BiAlSe (P21/m) | r2SCAN+rVV10 | dE_g/dP -158 meV/GPa | theoretical band gap volume deformation potential 2.73 eV | theoretical slope of the minimum direct gap vs. ln(V/V_0) 1.24 eV | bulk modulus 17.3 GPa
BiSiSe3 (R-3) | r2SCAN+rVV10 | dE_g/dP -131 meV/GPa | theoretical band gap volume deformation potential 3.12 eV | theoretical slope of the minimum direct gap vs. ln(V/V_0) 3.12 eV | bulk modulus 23.7 GPa
Sr3CdIrO6 (R-3c) | r2SCAN meta-GGA | dE_g/dP -7.4 meV/GPa | theoretical band gap volume deformation potential 0.84 eV | theoretical slope of the minimum direct gap vs. ln(V/V_0) 0.76 eV | d(log moment)/d(log volume) 0.08 | bulk modulus 115 GPa
AgNiF3 (R-3c) | r2SCAN+U | dE_g/dP 8.5 meV/GPa | theoretical band gap volume deformation potential -0.87 eV | theoretical slope of the minimum direct gap vs. ln(V/V_0) -0.80 eV | d(log moment)/d(log volume) 0.05 | bulk modulus 101 GPa